Task: estimate the DFT-HSE06 result for TiSc<sub>2</sub>NiO<sub>6</sub> in R3.
Answer: high-frequency dielectric constant ε<sub>∞</sub> 4.59, index of refraction 2.14, optical anisotropy Δn 0.049, normal-incidence reflectance below the band gap 0.132 and electronic polarisability 14.1 Å³ per formula unit